- amorphous Al54Hf46 oxynitride with 17% N: r2SCAN+rVV10 (remark: a learned potential made the glass) density d 6.60 g/cm^3